Computed values

r2SCAN+U run on 3R-AgFeO2(01-12), terminated by O over AgFe finished: filled surface states above valence top = 0.22 eV, tensile surface stress averaged over directions = 0.7 N/m
r2SCAN+rVV10 run on C2H4LiO5P (space group P21/c), (001) surface, ending in H over H (out of HO), O (out of HO), H, C, half a plane of O, P, half a plane of O, C, H (out of HO), O (out of HO), LiO and H finished: filled surface states above valence top = 0.13 eV, empty surface states below conduction bottom = 0.11 eV, tensile surface stress averaged over directions = 0.1 N/m